CaNiRuB₂ (space group Fdd2) by r2SCAN meta-GGA → bulk modulus B_0 149 GPa
KTl₂SbI₆ (space group R3) by r2SCAN+rVV10 → heat of formation -0.73 eV/atom